Calculated properties

Task: estimate the r2SCAN result for Ti2Cu (space group I4/mmm, no. 139).
Answer: magnetization M 0.00 μB/atom